r²SCAN, harmonic predicts that Ti3CrAl2 [P-3m1] has a ratio of the lowest phonon gap's upper edge to its lower by r2SCAN (1 if there is no gap) of 1.06, a zero-point energy by r2SCAN of 45.4 meV per atom and a vibrational entropy at 298 K by r2SCAN of 145.2 J/(mol K).